Calculations on Ba2ScBiO6 (R-3) with DFT-HSE06 (remark: doubtful) yield a lowest optical phonon at the zone centre (negative if imaginary) of 27.89 cm⁻¹.

Calculations on PdAlSb (F-43m) (on the lattice of NiAlSb) with DFT-r2SCAN yield a lowest optical phonon at the zone centre (negative if imaginary) of 220.7 cm⁻¹.

Calculations on rock-salt ScSe (Fm-3m, cubic) ((110) plane strained biaxially by +0.75%) with DFT (LDA) yield a lowest optical phonon at the zone centre (negative if imaginary) of 245.5 cm⁻¹.

Calculations on Al2O3 (R-3, rhombohedral) with DFT-r2SCAN yield a lowest optical phonon at the zone centre (negative if imaginary) of 282.6 cm⁻¹, a mean electronic relative permittivity of 2.964, a long-wavelength refractive index (mean over directions) of 1.722 and a birefringence (extraordinary less ordinary index) of -0.037. As measured, Al2O3 (corundum, R-3c) has a size of the birefringence of 0.008 (single crystal, visible). As measured, Al2O3 (phase not stated) has an electronic permittivity of 3.1 (from n squared) and a refractive index of 1.768 (single crystal, at 589.3 nm, 300 K).

Calculations on AgIn2AsS2 (I-4m2, tetragonal) (at p = 4 GPa) with DFT-r2SCAN yield a lowest optical phonon at the zone centre (negative if imaginary) of 25.39 cm⁻¹.

Calculations on TaAu (Cmcm, orthorhombic) with HSE12s yield a lowest optical phonon at the zone centre (negative if imaginary) of 47.88 cm⁻¹.

With DFT-HSE06, we obtain for V4NbC4 (I4/m, tetragonal) a lowest optical phonon at the zone centre (negative if imaginary) of 145.7 cm⁻¹.

Calculations on TiRh3 (Pm-3m, cubic) (uniaxially strained by +1.5% along [001]) with DFT-PBEsol yield a lowest optical phonon at the zone centre (negative if imaginary) of 166.8 cm⁻¹.